When a neutral native Al interstitial in AgAl₅ (No. 156) (48-atom cell) is calculated with DFT (PBEsol), the density of states within about 0.4 eV of the Fermi energy is 0.381 states/eV per atom.